Computed values

a fcc Cu(110)/cubic GaN(110) junction was studied in r2SCAN+rVV10 (remark: this method failed a lab check: work of separation), where its interfacial work of separation equals 2.00 J m-2.